* Fe4MnO8Zn (space group #216): r²SCAN+U volume of the conventional unit cell (56 atoms) 612.6 Å³
* BeHgMg2S2Te4Zn2 (space group #1): r2SCAN volume of the conventional unit cell 319.0 Å³, number of formula units Z 1